* TiMo5N6 [I4/mmm]: r²SCAN unit cell volume 275.3 Å³, number of formula units Z 2
* KMgVF6 [Imma]: PBE+U unit cell volume (36 atoms) 569.2 Å³
* CoP [Pnma]: r²SCAN conventional cell volume 90.48 Å³, number of formula units Z 4
* GaAl2B5N8 [Pm]: r²SCAN volume of the unit cell 123.0 Å³, number of formula units Z 1, volume per atom 7.689 Å³
* P2WO6 [C2/m]: PET-MAD-S 1.6 (machine-learned potential) unit cell volume 531.3 Å³, number of formula units Z 4
* β-Nb2N: r²SCAN volume of the unit cell 121.2 Å³, number of atoms in the cell 9
* C6H3Cl2NO2 [P21/m]: HSE06+D3(BJ) unit cell volume (Z = 2) 362.5 Å³, volume per atom 12.95 Å³
* Nb5MoPt2 [P-4m2]: PBEsol conventional cell volume (Z = 1) 132.5 Å³
* SrZnB2O5 [C2]: r²SCAN volume of the conventional unit cell 212.8 Å³, number of atoms in the cell 18
* Sr2P4O12·6H2O [P-1]: r²SCAN unit cell volume 376.6 Å³, number of atoms in the cell 36, volume per atom 10.46 Å³
* BaMgAu2Zn2 [C2/m]: r²SCAN conventional cell volume (Z = 2) 270.3 Å³, volume per atom 22.52 Å³
* RuPd [P4/nmm]: r²SCAN unit cell volume 56.92 Å³, number of atoms in the cell 4
* Mg4SSe3 [Amm2]: PBEsol cell volume 403.2 Å³, number of formula units Z 2
* Mg2SiGeO6 [C2/m]: PBEsol conventional cell volume 173.5 Å³, number of formula units Z 2
* Ta3Nb4N7 [C2/m]: PBE unit cell volume 305.7 Å³, number of atoms in the cell 28
* SrNi2In3 [P6/mmm]: r²SCAN unit cell volume (Z = 1) 126.3 Å³